Task: estimate the DFT-r2SCAN result for HfTiCH2 [P3m1, No. 156].
Answer: unit-cell volume 46.35 Å³ and number of formula units Z 1

Q: What does DFT-PBE give for Ge2C3 [R-3m, No. 166]?
A: The unit-cell volume (hexagonal axes, 30 atoms) is 334.1 Å³.

Task: estimate the DFT-PBEsol result for InGa7 [I4/mmm, No. 139].
Answer: unit-cell volume 301.0 Å³ and number of formula units Z 2

Task: estimate the PET-OMAD-S (machine-learned potential) result for Al3P2As [P3m1, No. 156].
Answer: unit-cell volume (Z = 1) 127.4 Å³